We ran revTPSS on C15 LaPt$_{2}$ (Fd$\bar{3}$m, No. 227) and found that its cell volume is 466.6 Å³ and its number of atoms in the cell is 24. When the hafnium zirconium carbide HfZrC$_{2}$ (R$\bar{3}$m, No. 166) is calculated with PW91, the unit cell volume (hexagonal axes) is 154.3 Å³ and the number of atoms in the cell is 12. We ran vdW-DF on ZnGeSi₂N₄ (I4̄, No. 82) and found that its volume of the conventional unit cell (Z = 2) is 191.5 Å³. When Ti$_{6}$C$_{3}$ON$_{2}$ (C2/m, No. 12) is calculated with r²SCAN, the volume of the unit cell (Z = 2) is 236.4 Å³. We ran GGA-PBEsol on Tl3SeO3F3 (R3m) and found that its unit cell volume (hexagonal axes) is 516.5 Å³ and its number of atoms in the cell is 30. When the cesium manganese bromide Cs$_{3}$Mn$_{2}$Br$_{7}$ (I4/mmm, No. 139) is calculated with r2SCAN+rVV10, the cell volume V (24 atoms) is 810.2 Å³. When W$_{5}$Nb$_{3}$ intermetallic (P$\bar{4}$m2, No. 115) is calculated with WC, the unit-cell volume is 134.1 Å³, the number of atoms in the cell is 8 and the volume per atom is 16.77 Å³. We ran GGA-PBEsol on the lead zirconium ruthenium oxide Pb$_{2}$ZrRuO$_{6}$ (I4mm, No. 107) and found that its volume of the unit cell (20 atoms) is 263.0 Å³ and its volume per atom is 13.15 Å³. We ran PET-OMat-S (machine-learned potential) on the titanium tantalum aluminum carbide TiTaAlC (P6$_{3}$mc, No. 186) and found that its unit cell volume (8 atoms) is 114.1 Å³. When GaAl3O6 (R3) is calculated with GGA-PBE, the unit cell volume (hexagonal axes) is 272.3 Å³, the number of formula units Z is 3 and the volume per atom is 9.076 Å³. We ran r2SCAN+rVV10 on the yttrium gallium molybdenum oxide YGaMoO$_{6}$ (P2$_{1}$/c, No. 14) and found that its volume of the conventional unit cell (Z = 4) is 441.0 Å³. We ran r2SCAN+D3(BJ) on GaIBr (C2/m, No. 12) and found that its volume of the conventional unit cell (Z = 4) is 451.2 Å³. We ran GGA-PBEsol on W5Mo4 (I4/mmm) and found that its unit cell volume (Z = 2) is 279.6 Å³ and its volume per atom is 15.53 Å³. We ran AM05 on the lithium lanthanum telluride LiLaTe$_{2}$ (R$\bar{3}$m, No. 166) and found that its unit cell volume (hexagonal axes, Z = 3) is 372.0 Å³ and its volume per atom is 31.00 Å³. We ran PBE+D3(BJ) on BiSbTe$_{3}$ (R3m, No. 160) and found that its unit cell volume (hexagonal axes) is 488.4 Å³ and its number of formula units Z is 3. When AsSbSe$_{2}$Te (R3m, No. 160) is calculated with MACE-MPA-0+D3(BJ) (machine-learned potential), the volume of the unit cell (hexagonal axes, 15 atoms) is 386.8 Å³ and the volume per atom is 25.79 Å³.